First-principles data

## RbHSO4·H2O (P1, triclinic)
rev-vdW-DF2 results
volume of the conventional unit cell (Z = 1): 126.8 Å³

## Ba2PF (Pnma, orthorhombic)
r2SCAN results
cell volume: 538.4 Å³
number of atoms in the cell: 16

## CsBa(CO3)F (P-6m2)
r2SCAN+rVV10 results
unit cell volume: 135.8 Å³
number of formula units Z: 1
volume per atom: 19.40 Å³

## NbV2C (Cmcm, orthorhombic)
r2SCAN results
unit cell volume: 189.4 Å³
number of atoms in the cell: 16
volume per atom: 11.84 Å³

## BaGe2O4 (Pna21)
r2SCAN results
cell volume V (Z = 4): 515.5 Å³

## CaCdFe4O8 (R3m, rhombohedral)
PET-OMat-S (machine-learned potential) results
unit cell volume (hexagonal axes): 520.0 Å³
number of atoms in the cell: 42

## YCuS2 (P-421m)
optB88-vdW results
unit cell volume (8 atoms): 164.7 Å³

## La2Pt (P4/mmm, tetragonal)
r2SCAN results
cell volume (3 atoms): 103.2 Å³

## Pd2AgCu3 (Fddd, orthorhombic)
MACE-MPA-0 (machine-learned potential) results
cell volume (Z = 8): 682.1 Å³
volume per atom: 14.21 Å³

## NiAs-type PtSb (P63/mmc)
PBE results
unit cell volume: 85.92 Å³
number of formula units Z: 2
volume per atom: 21.48 Å³

## MgS (P42/mnm, tetragonal)
HSE06 results
volume of the conventional unit cell (Z = 4): 189.1 Å³
volume per atom: 23.64 Å³

## K2CuCl3 (Pnma, orthorhombic)
r2SCAN+rVV10 results
volume of the unit cell (24 atoms): 598.8 Å³
volume per atom: 24.95 Å³

## antifluorite Na2Te
PBEsol results
volume of the conventional unit cell (12 atoms): 379.1 Å³

## Tl2InCrBr6 (P21/c, monoclinic)
r2SCAN+U+rVV10 results
conventional cell volume: 620.6 Å³
number of atoms in the cell: 20

## Sr2ZnCuAs2 (P-6m2, hexagonal)
WC results
cell volume V: 136.3 Å³
number of atoms in the cell: 6

## Sr2HoBiO6 (P21/c)
PBEsol results
volume of the unit cell: 291.8 Å³
number of atoms in the cell: 20

## MgSc3Ru2 (P4/mmm)
PBEsol results
cell volume: 110.6 Å³
number of formula units Z: 1

## BiCuO2 (P63/mmc, hexagonal)
PBEsol results
unit cell volume (Z = 2): 136.5 Å³
volume per atom: 17.06 Å³

## TiPt3Se6Te2 (P3m1, trigonal)
r2SCAN+D3(BJ) results
volume of the conventional unit cell: 269.0 Å³
number of formula units Z: 1

## Hf2ZrIn9 (Fmmm)
SG4 results
volume of the unit cell (48 atoms): 1038 Å³

## Ta3Mo2WB6 (C2, monoclinic)
HISS results
unit-cell volume (24 atoms): 253.7 Å³

## BaHfAs2 (P63/mmc, hexagonal)
MS-PBEl results
cell volume V (Z = 2): 211.0 Å³
volume per atom: 26.37 Å³

## W3Nb (Pm-3m, cubic)
LDA results
unit cell volume: 64.35 Å³
number of formula units Z: 1

## 3C-Ag
EAM (force field) results
volume of the unit cell: 68.42 Å³
number of atoms in the cell: 4
volume per atom: 17.10 Å³

## Ca2IrO4 (I4/mmm, tetragonal)
MACE-MPA-0 (machine-learned potential) results
conventional cell volume: 182.9 Å³
number of formula units Z: 2
volume per atom: 13.07 Å³

## Ba2HgS5 (Pnma, orthorhombic)
MS2 results
unit cell volume (32 atoms): 894.1 Å³

## LiZr2Rh2AgSn2 (R3m)
r2SCAN+rVV10 results
unit cell volume (hexagonal axes): 414.7 Å³
number of atoms in the cell: 24

## In4Al2B2Sb3As5 (C2, monoclinic)
r2SCAN results
unit cell volume: 801.2 Å³
number of atoms in the cell: 32

## GeIn4STe6 (P-3m1, trigonal)
rev-vdW-DF2 results
unit-cell volume (Z = 1): 351.7 Å³

## AlB3P4 (P-43m, cubic)
r2SCAN results
volume of the conventional unit cell (Z = 1): 110.8 Å³

## SrCeO3 (P3m1, trigonal)
r2SCAN results
unit cell volume: 76.84 Å³
number of atoms in the cell: 5

## Ba3SrO4 (Pm-3m, cubic)
r2SCAN results
cell volume V: 163.0 Å³
number of formula units Z: 1